Calculated properties

According to r2SCAN (on a learned potential's structures, which DFT didn't relax again where its forces were small, with any size correction from that potential's own relaxations), LTT CoLa₂O₄ (ion: O, by: vacancy, directions: 3) (remark: here with no correction for the supercell's size) has a 3D percolation barrier for vacancy-mediated O migration of 1.29 eV.